Computed values

r²SCAN gives LaAg in R-3m a lattice constant a of 5.398 Å, a lattice constant c of 6.600 Å, a density of 7.383 g/cm³, a mean distance to the nearest neighbour of 3.300 Å and a mean distance from Ag to its 8 nearest neighbours of 3.304 Å.
r²SCAN gives ZrTi3Ge4Si4 in C2 a lattice constant a of 8.540 Å, a lattice constant b of 4.995 Å, a lattice constant c of 8.758 Å, a density of 5.669 g/cm³, a mean distance to the nearest neighbour of 2.581 Å and a β of the conventional cell of 90.06 °.
HSE gives dicesium telluride (Cs2Te) in P6_3/mmc a theoretical band gap of 2.6 eV. As measured, Cs2Te (Pnma) has a band gap of 3.3 eV.
r2SCANh gives CdAl4S7 in C2 a net magnetic moment of 0.0 μB per atom.
r²SCAN predicts that Sc2Zr4Ir3Al in P4/mbm has a formation energy of -0.7 eV per atom.
r2SCAN predicts that diamond (C), doped with 10^20 cm⁻³ B, grown at 1500 °C has a log10 of the holes per cm³ of 19.54, an acceptor level of 0.244 eV, a log10 of the solubility per cm³ of 20.04 and a supersaturation of -0.0386 eV.
PBEsol with the coupling to phonons gives HfTiTc in I4mm a Sommerfeld coefficient γ of 15.92 mJ/(mol K²).
GGA-PBE gives Mg5S3Se2 in R3m a hole mass (harmonic mean over directions) of 0.756 m_e.
r2SCAN+rVV10 predicts that Cu2HgS2 in C2/m has a volume of 20 Å³ per atom.
optB88-vdW predicts that Cs2AuSbCl6 in Fm-3m (with the lattice vectors of Cs2AgSbCl6) has a theoretical smallest direct gap of 1.443 eV.
r²SCAN predicts that BaPd2Ag2In in Cmmm has a volume of 22 Å³ per atom.
GGA-PBEsol predicts that WNb2 in P-3m1 (with the lattice vectors of WMo2) has a resistivity from phonons at 300 K (in the basal plane) of 6.040 μΩ cm, a resistivity from phonons at 300 K (along c) of 6.034 μΩ cm, an electron-phonon coupling constant λ of 0.496 and an electrons' mean free path at 300 K of 10.27 nm.
AM05 gives Zn2SeTe in P-4m2 a mean electron effective mass of 0.09 electron masses.
PBEsol+DMFT at 600 K with a fixed double counting, paramagnetic gives L12 TiCo3 in Pm-3m (double counting: fixed, kelvin: 600) a paramagnet's gap by DMFT of 0.0 eV, a mass enhancement by DMFT of 1.6, an electronic heat capacity coefficient γ by DMFT, per formula unit of 23.0 mJ/(mol K²), a paramagnet's largest lasting local moment along one axis by DMFT of 0.3 μB and a largest instantaneous local moment along one axis by DMFT of 1.48 μB.
r²SCAN gives Rb2MgBr4 in I4/mmm a formation energy of -1.9 eV per atom.
r2SCAN+D3(BJ) gives a sheet of VS2 in P-3m1 (1 layer) a cleavage energy of 0.5 J/m².